First-principles data

r²SCAN run on 1H-AlCaSi finished: states at the Fermi level per eV per atom of its element (Ca 3d) = 0.44, states at the Fermi level per eV per atom of its element (Al 3p) = 0.23, states at the Fermi level per eV per atom of its element (Si 3p) = 0.16
r²SCAN run on monoclinic yttrium zinc germanide (Y₂ZnGe₂) (space group #12) finished: states at the Fermi level per eV per atom of its element (Y 4d) = 0.52, states at the Fermi level per eV per atom of its element (Zn 3d) = 0.016, states at the Fermi level per eV per atom of its element (Ge 4s) = 0.019, states at the Fermi level per eV per atom of its element (Ge 4p) = 0.21
r²SCAN run on monoclinic Co-Ni-Pd compound CoNiPd₃ (space group #11) finished: states at the Fermi level per eV per atom of its element (Co 3d) = 1.27, states at the Fermi level per eV per atom of its element (Ni 3d) = 1.21, states at the Fermi level per eV per atom of its element (Pd 4d) = 0.52
r²SCAN run on monoclinic Cu₆BaTe₆Se (space group #3) finished: states at the Fermi level per eV per atom of its element (Ba 5d) = 0.002, states at the Fermi level per eV per atom of its element (Cu 3d) = 0.017, states at the Fermi level per eV per atom of its element (Te 5s) = 0.002, states at the Fermi level per eV per atom of its element (Te 5p) = 0.031, states at the Fermi level per eV per atom of its element (Se 4p) = 0.055
r²SCAN run on tetragonal La-Au-Ga compound La₅Au₂Ga (space group #140) finished: states at the Fermi level per eV per atom of its element (La 5d) = 1.02, states at the Fermi level per eV per atom of its element (La 4f) = 0.13, states at the Fermi level per eV per atom of its element (Au 5d) = 0.091, states at the Fermi level per eV per atom of its element (Ga 4s) = 0.050, states at the Fermi level per eV per atom of its element (Ga 4p) = 0.68
r²SCAN run on orthorhombic Cu-Au-Al compound Cu₄Au₃Al (space group #71) finished: states at the Fermi level per eV per atom of its element (Cu 3d) = 0.087, states at the Fermi level per eV per atom of its element (Au 5d) = 0.066, states at the Fermi level per eV per atom of its element (Al 3p) = 0.35
r²SCAN run on rhombohedral lithium americium antimonide (Li₄AmSb₂) (space group #166) finished: states at the Fermi level per eV per atom of its element (Am 6d) = 0.20, states at the Fermi level per eV per atom of its element (Am 5f) = 0.38, states at the Fermi level per eV per atom of its element (Sb 5s) = 0.002, states at the Fermi level per eV per atom of its element (Sb 5p) = 0.067
r²SCAN run on tetragonal Cr-Mn-Ga compound CrMnGa (space group #107) finished: states at the Fermi level per eV per atom of its element (Cr 3d) = 0.70, states at the Fermi level per eV per atom of its element (Mn 3d) = 0.45, states at the Fermi level per eV per atom of its element (Ga 4s) = 0.055, states at the Fermi level per eV per atom of its element (Ga 4p) = 0.27
r²SCAN run on tetragonal W-Ru-Ir compound W₃RuIr₂ (space group #123) finished: states at the Fermi level per eV per atom of its element (W 5d) = 0.58, states at the Fermi level per eV per atom of its element (Ru 4d) = 0.75, states at the Fermi level per eV per atom of its element (Ir 5d) = 0.33
r²SCAN run on Y8ZnSe4S3 (space group R-3m) finished: states at the Fermi level per eV per atom of its element (Y 4d) = 0.76, states at the Fermi level per eV per atom of its element (Zn 3d) = 0.016, states at the Fermi level per eV per atom of its element (Se 4p) = 0.12, states at the Fermi level per eV per atom of its element (S 3p) = 0.061
r²SCAN run on Y2WRu5B2 (space group P4/mbm) finished: states at the Fermi level per eV per atom of its element (Y 4d) = 0.30, states at the Fermi level per eV per atom of its element (W 5d) = 0.44, states at the Fermi level per eV per atom of its element (Ru 4d) = 0.59, states at the Fermi level per eV per atom of its element (B 2p) = 0.24
r²SCAN run on tetragonal Fe₅Hf₂SiB₂ (space group #127) finished: states at the Fermi level per eV per atom of its element (Hf 5d) = 0.20, states at the Fermi level per eV per atom of its element (Fe 3d) = 0.65, states at the Fermi level per eV per atom of its element (Si 3p) = 0.055, states at the Fermi level per eV per atom of its element (B 2p) = 0.070
r²SCAN run on monoclinic Mg-Pd-Ga compound Mg₂Pd₃Ga₉ (space group #15) finished: states at the Fermi level per eV per atom of its element (Pd 4d) = 0.16, states at the Fermi level per eV per atom of its element (Ga 4s) = 0.092, states at the Fermi level per eV per atom of its element (Ga 4p) = 0.26
r²SCAN run on orthorhombic lanthanum nickel silicide (La₃Ni₃Si₇) (space group #38) finished: states at the Fermi level per eV per atom of its element (La 5d) = 0.31, states at the Fermi level per eV per atom of its element (La 4f) = 0.085, states at the Fermi level per eV per atom of its element (Ni 3d) = 0.24, states at the Fermi level per eV per atom of its element (Si 3p) = 0.20
r²SCAN run on CrAl (space group P4/nmm) finished: states at the Fermi level per eV per atom of its element (Cr 3d) = 0.54, states at the Fermi level per eV per atom of its element (Al 3p) = 0.11
r²SCAN run on monoclinic La-Co-Al compound LaCoAl (space group #14) finished: states at the Fermi level per eV per atom of its element (La 5d) = 0.41, states at the Fermi level per eV per atom of its element (La 4f) = 0.079, states at the Fermi level per eV per atom of its element (Co 3d) = 0.58, states at the Fermi level per eV per atom of its element (Al 3p) = 0.52
r²SCAN run on TiTaNiAu (space group P4mm) finished: states at the Fermi level per eV per atom of its element (Ti 3d) = 0.57, states at the Fermi level per eV per atom of its element (Ta 5d) = 0.43, states at the Fermi level per eV per atom of its element (Ni 3d) = 0.28, states at the Fermi level per eV per atom of its element (Au 5d) = 0.048
r²SCAN+rVV10 run on monoclinic strontium palladium antimonide (Sr₂Pd₂Sb) (space group #15) finished: states at the Fermi level per eV per atom of its element (Sr 4d) = 0.32, states at the Fermi level per eV per atom of its element (Pd 4d) = 0.24, states at the Fermi level per eV per atom of its element (Sb 5s) = 0.023, states at the Fermi level per eV per atom of its element (Sb 5p) = 0.56
r²SCAN run on tetragonal La-Ni-Pt-Ga compound La₂NiPt₃Ga₄ (space group #115) finished: states at the Fermi level per eV per atom of its element (La 5d) = 0.85, states at the Fermi level per eV per atom of its element (La 4f) = 0.10, states at the Fermi level per eV per atom of its element (Ni 3d) = 0.84, states at the Fermi level per eV per atom of its element (Pt 5d) = 0.31, states at the Fermi level per eV per atom of its element (Ga 4s) = 0.061, states at the Fermi level per eV per atom of its element (Ga 4p) = 0.60
r²SCAN run on tetragonal lanthanum platinum gallium germanide (LaPt₂GaGe) (space group #129) finished: states at the Fermi level per eV per atom of its element (La 5d) = 0.74, states at the Fermi level per eV per atom of its element (La 4f) = 0.077, states at the Fermi level per eV per atom of its element (Pt 5d) = 0.35, states at the Fermi level per eV per atom of its element (Ga 4s) = 0.026, states at the Fermi level per eV per atom of its element (Ga 4p) = 0.46, states at the Fermi level per eV per atom of its element (Ge 4s) = 0.043
r²SCAN run on hexagonal Sr-Pd-Al compound SrPdAl₉ (space group #194) finished: states at the Fermi level per eV per atom of its element (Sr 4d) = 0.27, states at the Fermi level per eV per atom of its element (Pd 4d) = 0.11, states at the Fermi level per eV per atom of its element (Al 3p) = 0.21
r²SCAN run on tetragonal Ti-Nb-Ir compound Ti₄Nb₄Ir (space group #139) finished: states at the Fermi level per eV per atom of its element (Ti 3d) = 1.38, states at the Fermi level per eV per atom of its element (Nb 4d) = 1.18, states at the Fermi level per eV per atom of its element (Ir 5d) = 0.40
r²SCAN+rVV10 run on monoclinic sodium silver uranium selenide (Na₂AgUSe₄) (space group #10) finished: states at the Fermi level per eV per atom of its element (Ag 4d) = 0.38, states at the Fermi level per eV per atom of its element (U 6d) = 0.078, states at the Fermi level per eV per atom of its element (U 5f) = 1.40, states at the Fermi level per eV per atom of its element (Se 4p) = 0.41
r²SCAN run on hexagonal scandium osmium telluride (Sc₆OsTe₂) (space group #189) finished: states at the Fermi level per eV per atom of its element (Sc 3d) = 1.01, states at the Fermi level per eV per atom of its element (Os 5d) = 0.53, states at the Fermi level per eV per atom of its element (Te 5s) = 0.006, states at the Fermi level per eV per atom of its element (Te 5p) = 0.054
r²SCAN run on hexagonal neodymium platinum boride (NdPt₂B) (space group #180) finished: states at the Fermi level per eV per atom of its element (Nd 5d) = 0.45, states at the Fermi level per eV per atom of its element (Pt 5d) = 0.11, states at the Fermi level per eV per atom of its element (B 2p) = 0.17
r²SCAN run on LaY5Au6 (space group Cmmm) finished: states at the Fermi level per eV per atom of its element (La 5d) = 0.89, states at the Fermi level per eV per atom of its element (La 4f) = 0.12, states at the Fermi level per eV per atom of its element (Y 4d) = 0.71, states at the Fermi level per eV per atom of its element (Au 5d) = 0.084
r²SCAN run on tetragonal Ti-Co-Ag compound Ti₈CoAg₃ (space group #123) finished: states at the Fermi level per eV per atom of its element (Ti 3d) = 0.57, states at the Fermi level per eV per atom of its element (Co 3d) = 0.25, states at the Fermi level per eV per atom of its element (Ag 4d) = 0.040
r²SCAN run on cubic ytterbium palladium hydride (YbPdH₃) (space group #221) finished: states at the Fermi level per eV per atom of its element (Yb 5d) = 0.24, states at the Fermi level per eV per atom of its element (Yb 4f) = 0.72, states at the Fermi level per eV per atom of its element (Pd 4d) = 0.16, states at the Fermi level per eV per atom of its element (H 1s) = 0.041
r²SCAN run on Ca3Au9Si2 (space group Pnnm) finished: states at the Fermi level per eV per atom of its element (Ca 3d) = 0.33, states at the Fermi level per eV per atom of its element (Au 5d) = 0.081, states at the Fermi level per eV per atom of its element (Si 3p) = 0.47
r²SCAN+rVV10 run on triclinic AuAsTe (space group #2) finished: states at the Fermi level per eV per atom of its element (Au 5d) = 0.17, states at the Fermi level per eV per atom of its element (As 4s) = 0.057, states at the Fermi level per eV per atom of its element (As 4p) = 0.27, states at the Fermi level per eV per atom of its element (Te 5s) = 0.012, states at the Fermi level per eV per atom of its element (Te 5p) = 0.42
r²SCAN run on orthorhombic La-Zn-In compound La₂Zn₃In₅ (space group #72) finished: states at the Fermi level per eV per atom of its element (La 5d) = 0.49, states at the Fermi level per eV per atom of its element (La 4f) = 0.11, states at the Fermi level per eV per atom of its element (Zn 3d) = 0.007, states at the Fermi level per eV per atom of its element (In 5s) = 0.048, states at the Fermi level per eV per atom of its element (In 5p) = 0.19
r²SCAN run on orthorhombic calcium silver germanide (Ca₂AgGe₃) (space group #69) finished: states at the Fermi level per eV per atom of its element (Ca 3d) = 0.19, states at the Fermi level per eV per atom of its element (Ag 4d) = 0.019, states at the Fermi level per eV per atom of its element (Ge 4s) = 0.010, states at the Fermi level per eV per atom of its element (Ge 4p) = 0.15